Computed values

DFT-r2SCAN gives Zr2Fe2Co2GaAl (P-4m2) (remark: The state that began with all its spins parallel has lost its moments, and lies 48 meV per spin above this order in r2SCAN, which is far less than parallel spins do in the model. So its spins don't follow the model, and none of these values can be relied on) a Neel temperature of 785 K, a mean-field estimate of the ordering temperature of 936 K, a Curie–Weiss temperature of -416 K, a magnon band width of 604 meV and a maximum spin wave speed c_max of 110 km s⁻¹.

r2SCAN+rVV10 predicts that the copper antimony disulfide (001)/Sr2ZnN2(001) interface has a W_sep of 1.13 J m⁻², a shortest interatomic distance across the interface of 1.87 Å and a dipole potential step across the interface of 2.94 eV.

DFT-r2SCAN predicts that the 121Sb Mössbauer spectrum of Hf3Zr3MnSb2 (P-62m) has an antimony isomer shift referenced to InSb of 2.25 mm/s, a Mössbauer quadrupole coupling of antimony of -0.22 mm/s, a principal EFG component Vzz at the Sb site of 0.49 ×10²¹ V/m² and an electric field gradient asymmetry η at the antimony nucleus of 0.20.

r2SCAN+rVV10 predicts that a-(Al2O3)0.538(ZrO2)0.369(SiO2)0.092 (remark: a learned potential made the glass; this method failed its lab check; its conductivities tend to be low) has a thermal conductivity (Allen-Feldman, 600 K) of 1.45 W/m·K.

DFT-r2SCAN gives Ga2AlP2As (Cm) (-0.8% uniaxial strain along [100]) (remark: without LO-TO splitting) a maximum zone-center phonon frequency (no LO-TO splitting) of 440 1/cm.

DFT-r2SCAN gives NaLiAlF5 (C2/c) a dNN(Al–F) of 1.78 Å, a dNN(Li–F) of 1.82 Å and a dNN(Na–F) of 2.38 Å.

DFT-r2SCAN predicts that Sc3Au4 (I4/mmm) has a mean atoms-in-molecules (AIM) basin volume for Sc of 11.9 Å^3 and a mean atoms-in-molecules (AIM) basin volume for Au of 24.8 Å^3.

r2SCAN+rVV10 predicts that CaPdBi3 (Amm2) has an occupation n_4d per Pd atom of 9.4, an occupied Pd 4d band centre relative to EF of -3.34 eV, an occupation n_6s per Bi atom of 1.9, an occupied Bi 6s band centre relative to EF of -10.92 eV, an occupation n_6p per Bi atom of 3.5 and an occupied Bi 6p band centre relative to EF of -2.65 eV.

r2SCAN+rVV10 gives the Co2MnSi(110)/zinc aluminate (110) interface (remark: this method failed a lab check: work of separation) a W_sep of 1.53 J m⁻².

DFT-r2SCAN gives BaTm2O4 (Cmcm) (remark: 4f moments left out) a total magnetic moment per atom of 0.00 μB per atom.

DFT-HSE06 gives InBi (P4/nmm) a calculated energy gap of 0.00 eV.

DFT-r2SCAN gives Sr4Cu3Zn (Pmm2) an unscreened Drude plasma frequency ħω_p of 3.77 eV, a smallest eigenvalue of the unscreened plasma frequency tensor of 2.80 eV, a lowest plasmon energy ħω_pl of 5.56 eV, a plasmonic quality factor −ε1/ε2 at 633 nm of 0.94, an opaque-surface solar absorptance α_sol of 34 % and a daylight transmittance of a 10 nm film of 46 %.